{"compound": "La2MgNbO6 (lanthanum magnesium niobium oxide)", "space_group": "P2_1/c", "method": "r2SCAN and HSE06", "εs": 25}
{"compound": "Ag2MnTeO6", "space_group": "R3", "method": "r2SCAN+U and HSE06", "εs": 12}